At the r2SCAN+U level, UGeO4 (I41/a) shows an electron DOS effective mass of 21 m₀, a NC (300 K) of 2.5e+21 cm^-3, a ΔE to next CB (same spin) of 0.08 eV, a hole effective mass of 49 m₀, an effective hole mass for density of states calculations of 25 m₀ and a Nv at 300 K of 3e+21 cm^-3.
At the r2SCAN+U level, Cs2UF6 (Immm, No. 71) shows an electron DOS effective mass of 13 m₀, a NC (300 K) of 1.2e+21 cm^-3, a ΔE to next CB (same spin) of 0.01 eV, an E_CBM(opposite spin) − E_CBM of 0.93 eV, a hole effective mass of 21 m₀ and an effective hole mass for density of states calculations of 12 m₀.
According to r2SCAN+U, K2SrFeO4 (I-4) has an electron DOS effective mass of 12 m₀, a NC (300 K) of 1e+21 cm^-3, a ΔE to next CB (same spin) of 0.00 eV, a hole effective mass of 11 m₀, an effective hole mass for density of states calculations of 16 m₀ and a Nv at 300 K of 1.7e+21 cm^-3.
According to r2SCAN+rVV10, Tl3ErSc2Te6 (C2/m, No. 12) has an electron DOS effective mass of 4.0 m₀, a NC (300 K) of 2e+20 cm^-3, an E_CB2 − E_CB1 of 0.04 eV, a hole effective mass of 0.20 m₀, an effective hole mass for density of states calculations of 0.21 m₀ and a Nv at 300 K of 2.4e+18 cm^-3.
At the r2SCAN+U level, CaLaFeVO6 (P1) shows an electron DOS effective mass of 4.7 m₀, a NC (300 K) of 2.6e+20 cm^-3, a ΔE to next CB (same spin) of 0.00 eV, a hole effective mass of 22 m₀, an effective hole mass for density of states calculations of 14 m₀ and a Nv at 300 K of 1.3e+21 cm^-3.
According to DFT (r2SCAN), YGeF7 (P2_1, No. 4) has an electron DOS effective mass of 0.82 m₀, a NC (300 K) of 1.9e+19 cm^-3, an E_CB2 − E_CB1 of 0.77 eV, a hole effective mass of 28 m₀, an effective hole mass for density of states calculations of 21 m₀ and a Nv at 300 K of 2.4e+21 cm^-3.
At the r2SCAN+U level, PbFe2F8 (I-42m, No. 121) shows an electron DOS effective mass of 26 m₀, a NC (300 K) of 3.2e+21 cm^-3, a ΔE to next CB (same spin) of 0.00 eV, a hole effective mass of 2.4 m₀, an effective hole mass for density of states calculations of 8.9 m₀ and a Nv at 300 K of 6.6e+20 cm^-3.
At the r2SCAN+rVV10 level, C6H8N2NiO4S (Cmcm) shows an electron DOS effective mass of 24 m₀, a NC (300 K) of 3e+21 cm^-3, a ΔE to next CB (same spin) of 0.00 eV, a hole effective mass of 4.5 m₀, an effective hole mass for density of states calculations of 5.0 m₀ and a Nv at 300 K of 2.8e+20 cm^-3.
According to DFT (r2SCAN), Rb4RhO5 (I4) has an electron DOS effective mass of 17 m₀, a NC (300 K) of 1.8e+21 cm^-3, a ΔE to next CB (same spin) of 0.05 eV, a hole effective mass of 50 m₀, an effective hole mass for density of states calculations of 18 m₀ and a Nv at 300 K of 2e+21 cm^-3.
According to DFT (r2SCAN), MnInAlS4 (I-4, No. 82) has an electron DOS effective mass of 0.97 m₀, a NC (300 K) of 2.4e+19 cm^-3, a ΔE to next CB (same spin) of 0.11 eV, a hole effective mass of 2.3 m₀, an effective hole mass for density of states calculations of 2.5 m₀ and a Nv at 300 K of 1e+20 cm^-3.
According to DFT (r2SCAN), NaBaP3O6N3H3 (C2/m, No. 12) has an electron DOS effective mass of 0.51 m₀, a NC (300 K) of 9.1e+18 cm^-3, an E_CB2 − E_CB1 of 0.90 eV, a hole effective mass of 3.2 m₀, an effective hole mass for density of states calculations of 4.8 m₀ and a Nv at 300 K of 2.7e+20 cm^-3.
At the DFT (r2SCAN) level, potassium orthostannate (P-1, No. 2) shows an electron DOS effective mass of 0.47 m₀, a NC (300 K) of 8.2e+18 cm^-3, an E_CB2 − E_CB1 of 1.60 eV, a hole effective mass of 11 m₀, an effective hole mass for density of states calculations of 9.8 m₀ and a Nv at 300 K of 7.7e+20 cm^-3.